Calculated properties

At the r2SCAN with spin–orbit coupling level, trigonal Bi2LaLi3 (P-3m1, no. 164) (remark: The undoped crystal's own electrons and holes change the coefficient by 10 μV/K or more up to 10¹⁹ per cm³ at 300 K, up to 10²⁰ at 600 K and up to 10²⁰ at 900 K, and the second set's often at heavier doping and lower temperature too. Those values, of which some even have their sign reversed, hang on the overlap, and on giving electrons and holes the same relaxation time. r2SCAN can close a real gap. HSE06 gives these bands no gap) shows an undoped Seebeck coefficient α at 300 K (scattering rate ∝ DOS) of 27 μV/K, an undoped Seebeck coefficient α at 600 K (scattering rate ∝ DOS) of 45 μV/K and an undoped Seebeck coefficient α at 900 K (scattering rate ∝ DOS) of 54 μV/K.
According to HSE06 with spin–orbit coupling, rhombohedral Cd4Te3Se (R3m, no. 160) has an undoped Seebeck coefficient α at 600 K (scattering rate ∝ DOS) of -760 μV/K and an undoped Seebeck coefficient α at 900 K (scattering rate ∝ DOS) of -518 μV/K.
At the HSE06 with spin–orbit coupling level, rhombohedral In4CdAs4S (R3m, no. 160) shows an undoped Seebeck coefficient α at 300 K (scattering rate ∝ DOS) of -638 μV/K, an undoped Seebeck coefficient α at 600 K (scattering rate ∝ DOS) of -318 μV/K and an undoped Seebeck coefficient α at 900 K (scattering rate ∝ DOS) of -212 μV/K.
According to r2SCAN with spin–orbit coupling, tetragonal Pt4Ti2ZrSb4 (I-42m, no. 121) (remark: The undoped crystal's own electrons and holes change the coefficient by 10 μV/K or more up to 10¹⁹ per cm³ at 900 K, and the second set's often at heavier doping and lower temperature too. Those values hang on the gap, and on giving electrons and holes the same relaxation time. HSE06 gives these bands a gap of 1.40 eV) has an undoped Seebeck coefficient α at 600 K (scattering rate ∝ DOS) of -321 μV/K and an undoped Seebeck coefficient α at 900 K (scattering rate ∝ DOS) of -203 μV/K.
According to HSE06 with spin–orbit coupling, BaPtF (R-3m) has an undoped Seebeck coefficient α at 600 K (scattering rate ∝ DOS) of -600 μV/K and an undoped Seebeck coefficient α at 900 K (scattering rate ∝ DOS) of -396 μV/K.
According to HSE06 with spin–orbit coupling, tetragonal Ca2Sb (I4/mmm, no. 139) has an undoped Seebeck coefficient α at 300 K (scattering rate ∝ DOS) of -562 μV/K, an undoped Seebeck coefficient α at 600 K (scattering rate ∝ DOS) of -388 μV/K and an undoped Seebeck coefficient α at 900 K (scattering rate ∝ DOS) of -295 μV/K.
According to r2SCAN with spin–orbit coupling, monoclinic Sn5SeS4 (C2/m, no. 12) (remark: The undoped crystal's own electrons and holes change the coefficient by 10 μV/K or more up to 10¹⁹ per cm³ at 300 K, up to 10²⁰ at 600 K and up to 10²⁰ at 900 K, and the second set's often at heavier doping and lower temperature too. Those values, of which some even have their sign reversed, hang on the gap, and on giving electrons and holes the same relaxation time. r2SCAN usually makes a gap too narrow. HSE06 gives these bands a gap of 0.13 eV) has an undoped Seebeck coefficient α at 300 K (scattering rate ∝ DOS) of -20 μV/K, an undoped Seebeck coefficient α at 600 K (scattering rate ∝ DOS) of -2 μV/K and an undoped Seebeck coefficient α at 900 K (scattering rate ∝ DOS) of 6 μV/K.
According to r2SCAN with spin–orbit coupling, CaAuBi (F-43m) (remark: The undoped crystal's own electrons and holes change the coefficient by 10 μV/K or more up to 10²⁰ per cm³ at 300 K, up to 10²⁰ at 600 K and up to 10²⁰ at 900 K, and the second set's often at heavier doping and lower temperature too. Those values, of which some even have their sign reversed, hang on the overlap, and on giving electrons and holes the same relaxation time. r2SCAN can close a real gap. HSE06 gives these bands no gap) has an undoped Seebeck coefficient α at 300 K (scattering rate ∝ DOS) of -22 μV/K, an undoped Seebeck coefficient α at 600 K (scattering rate ∝ DOS) of -22 μV/K and an undoped Seebeck coefficient α at 900 K (scattering rate ∝ DOS) of -16 μV/K.
According to r2SCAN with spin–orbit coupling, orthorhombic Ti2ZrN4 (Cmcm, no. 63) (remark: The undoped crystal's own electrons and holes change the coefficient by 10 μV/K or more up to 10²¹ per cm³ at 300 K, up to 10²¹ at 600 K and up to 10²¹ at 900 K, and the second set's often at heavier doping and lower temperature too. Those values hang on the overlap, and on giving electrons and holes the same relaxation time. r2SCAN can close a real gap. HSE06 gives these bands no gap) has an undoped Seebeck coefficient α at 300 K (scattering rate ∝ DOS) of -6 μV/K, an undoped Seebeck coefficient α at 600 K (scattering rate ∝ DOS) of -19 μV/K and an undoped Seebeck coefficient α at 900 K (scattering rate ∝ DOS) of -29 μV/K.
According to r2SCAN with spin–orbit coupling, orthorhombic RuSbP (Pmn21, no. 31) (remark: The undoped crystal's own electrons and holes change the coefficient by 10 μV/K or more up to 10¹⁸ per cm³ at 300 K, up to 10²⁰ at 600 K and up to 10²⁰ at 900 K, and the second set's often at heavier doping and lower temperature too. Those values hang on the gap, and on giving electrons and holes the same relaxation time. r2SCAN usually makes a gap too narrow. HSE06 gives these bands a gap of 0.61 eV) has an undoped Seebeck coefficient α at 300 K (scattering rate ∝ DOS) of -90 μV/K, an undoped Seebeck coefficient α at 600 K (scattering rate ∝ DOS) of -30 μV/K and an undoped Seebeck coefficient α at 900 K (scattering rate ∝ DOS) of -30 μV/K.
At the HSE06 with spin–orbit coupling level, Ag3SbO4 (P4122) shows an undoped Seebeck coefficient α at 600 K (scattering rate ∝ DOS) of -877 μV/K and an undoped Seebeck coefficient α at 900 K (scattering rate ∝ DOS) of -586 μV/K.
At the HSE06 with spin–orbit coupling level, orthorhombic Ga2Sr3P4 (Pnnm, no. 58) shows an undoped Seebeck coefficient α at 600 K (scattering rate ∝ DOS) of -107 μV/K and an undoped Seebeck coefficient α at 900 K (scattering rate ∝ DOS) of -194 μV/K.
According to r2SCAN with spin–orbit coupling, Mg2ZnN2 (C2/m) (remark: The undoped crystal's own electrons and holes change the coefficient by 10 μV/K or more up to 10¹⁹ per cm³ at 900 K, and the second set's often at heavier doping and lower temperature too. Those values hang on the gap, and on giving electrons and holes the same relaxation time. r2SCAN usually makes a gap too narrow. HSE06 gives these bands a gap of 1.71 eV) has an undoped Seebeck coefficient α at 600 K (scattering rate ∝ DOS) of -801 μV/K and an undoped Seebeck coefficient α at 900 K (scattering rate ∝ DOS) of -511 μV/K.
At the r2SCAN with spin–orbit coupling level, CuAu-ordered Ga2AsP (P-4m2) shows an undoped Seebeck coefficient α at 900 K (scattering rate ∝ DOS) of -183 μV/K.
At the r2SCAN with spin–orbit coupling level, tetragonal TaZn2LaBa2O8 (P4/mmm, no. 123) (remark: The undoped crystal's own electrons and holes change the coefficient by 10 μV/K or more up to 10¹⁸ per cm³ at 300 K, up to 10¹⁹ at 600 K and up to 10²⁰ at 900 K, and the second set's often at heavier doping and lower temperature too. Those values, of which some even have their sign reversed, hang on the gap, and on giving electrons and holes the same relaxation time. r2SCAN usually makes a gap too narrow. HSE06 gives these bands a gap of 1.27 eV) shows an undoped Seebeck coefficient α at 300 K (scattering rate ∝ DOS) of -318 μV/K, an undoped Seebeck coefficient α at 600 K (scattering rate ∝ DOS) of -220 μV/K and an undoped Seebeck coefficient α at 900 K (scattering rate ∝ DOS) of -177 μV/K.
According to r2SCAN with spin–orbit coupling, tetragonal Al2SiSe (I-42d, no. 122) has an undoped Seebeck coefficient α at 900 K (scattering rate ∝ DOS) of -747 μV/K.